Simulation summary

* Y$_8$NiTe$_4$Se$_3$ (R$\bar{3}$m): r2SCAN+rVV10 states at the Fermi level per eV per atom of its element (Y 4d) 0.53, states at the Fermi level per eV per atom of its element (Ni 3d) 0.11, states at the Fermi level per eV per atom of its element (Te 5s) 0.003, states at the Fermi level per eV per atom of its element (Te 5p) 0.086, states at the Fermi level per eV per atom of its element (Se 4p) 0.040
* VCoIrAl intermetallic (F$\bar{4}$3m): DFT-r2SCAN states at the Fermi level per eV per atom of its element (V 3d) 0.56, states at the Fermi level per eV per atom of its element (Co 3d) 0.19, states at the Fermi level per eV per atom of its element (Ir 5d) 0.13, states at the Fermi level per eV per atom of its element (Al 3p) 0.094
* SrMg$_2$PtGe (strontium magnesium platinum germanide) (I4mm): DFT-r2SCAN states at the Fermi level per eV per atom of its element (Sr 4d) 0.43, states at the Fermi level per eV per atom of its element (Pt 5d) 0.20, states at the Fermi level per eV per atom of its element (Ge 4s) 0.029, states at the Fermi level per eV per atom of its element (Ge 4p) 0.68
* BaNiAuSn$_2$ intermetallic (P4/nmm): DFT-r2SCAN states at the Fermi level per eV per atom of its element (Ba 5d) 0.53, states at the Fermi level per eV per atom of its element (Ni 3d) 0.55, states at the Fermi level per eV per atom of its element (Au 5d) 0.12, states at the Fermi level per eV per atom of its element (Sn 5s) 0.046, states at the Fermi level per eV per atom of its element (Sn 5p) 0.54
* Chevrel-phase TbMo$_6$S$_8$: DFT-r2SCAN states at the Fermi level per eV per atom of its element (Tb 5d) 0.14, states at the Fermi level per eV per atom of its element (Mo 4d) 0.64, states at the Fermi level per eV per atom of its element (S 3p) 0.17
* IrWO$_6$ (iridium tungsten oxide) (P2$_1$/c): DFT-r2SCAN states at the Fermi level per eV per atom of its element (Ir 5d) 0.44, states at the Fermi level per eV per atom of its element (W 5d) 0.036, states at the Fermi level per eV per atom of its element (O 2p) 0.12
* Ti3VZn4 (Pmmm): DFT-r2SCAN states at the Fermi level per eV per atom of its element (Ti 3d) 0.80, states at the Fermi level per eV per atom of its element (V 3d) 0.68, states at the Fermi level per eV per atom of its element (Zn 3d) 0.014
* Sr$_3$Mg$_2$In$_3$ intermetallic (Cmcm): DFT-r2SCAN states at the Fermi level per eV per atom of its element (Sr 4d) 0.61, states at the Fermi level per eV per atom of its element (In 5s) 0.029, states at the Fermi level per eV per atom of its element (In 5p) 1.04
* Y$_2$Sc$_5$Ni$_3$ intermetallic (Cmc2$_1$): DFT-r2SCAN states at the Fermi level per eV per atom of its element (Y 4d) 0.88, states at the Fermi level per eV per atom of its element (Sc 3d) 1.01, states at the Fermi level per eV per atom of its element (Ni 3d) 0.28
* Ba$_3$Mg$_4$Zn$_4$ intermetallic (Immm): DFT-r2SCAN states at the Fermi level per eV per atom of its element (Ba 5d) 1.25, states at the Fermi level per eV per atom of its element (Zn 3d) 0.004
* Nd3Rh4Ge13 (Pm-3n): DFT-r2SCAN states at the Fermi level per eV per atom of its element (Nd 5d) 0.29, states at the Fermi level per eV per atom of its element (Rh 4d) 0.22, states at the Fermi level per eV per atom of its element (Ge 4s) 0.046, states at the Fermi level per eV per atom of its element (Ge 4p) 0.24
* Tb$_5$Mg$_{24}$ intermetallic (I$\bar{4}$3m): DFT-r2SCAN states at the Fermi level per eV per atom of its element (Tb 5d) 1.68
* Zr$_4$MoC$_5$ (zirconium molybdenum carbide) (R$\bar{3}$m): DFT-r2SCAN states at the Fermi level per eV per atom of its element (Zr 4d) 0.11, states at the Fermi level per eV per atom of its element (Mo 4d) 0.98, states at the Fermi level per eV per atom of its element (C 2p) 0.17
* Rh$_5$Zn$_2$GaB$_2$ (rhodium zinc gallium boride) (P4/mbm): DFT-r2SCAN states at the Fermi level per eV per atom of its element (Rh 4d) 0.31, states at the Fermi level per eV per atom of its element (Zn 3d) 0.007, states at the Fermi level per eV per atom of its element (Ga 4s) 0.016, states at the Fermi level per eV per atom of its element (Ga 4p) 0.16, states at the Fermi level per eV per atom of its element (B 2p) 0.13
* CaMgGa4 (P-6m2): DFT-r2SCAN states at the Fermi level per eV per atom of its element (Ca 3d) 0.11, states at the Fermi level per eV per atom of its element (Ga 4s) 0.067, states at the Fermi level per eV per atom of its element (Ga 4p) 0.15
* Ti5MoNi4 (P4/mmm): DFT-r2SCAN states at the Fermi level per eV per atom of its element (Ti 3d) 0.99, states at the Fermi level per eV per atom of its element (Mo 4d) 0.78, states at the Fermi level per eV per atom of its element (Ni 3d) 0.52